Calculated properties

Crystal	Method	Remark	Result
a-Zn$_{0.49}$Ge$_{0.22}$Hf$_{0.17}$Sn$_{0.12}$O$_{1.51}$	r2SCAN+rVV10	a learned potential made the glass; this method failed its lab check; its conductivities tend to be low	Allen-Feldman thermal conductivity (600 K) 0.861 W/(m K)
amorphous Si62Ca29Zr9 oxide	r2SCAN+rVV10	a learned potential made the glass; this method failed its lab check; its conductivities tend to be low	Allen-Feldman thermal conductivity (100 K) 0.425 W/(m K); Allen-Feldman thermal conductivity (150 K) 0.571 W/(m K); Allen-Feldman thermal conductivity (200 K) 0.667 W/(m K); Allen-Feldman thermal conductivity (250 K) 0.733 W/(m K); Allen-Feldman thermal conductivity (400 K) 0.849 W/(m K); Allen-Feldman thermal conductivity (500 K) 0.890 W/(m K)